First-principles data

When triclinic Fe<sub>2</sub>V<sub>13</sub> (P-1) is calculated with DFT (r2SCAN), the net magnetic moment is 2.31 μB per formula unit.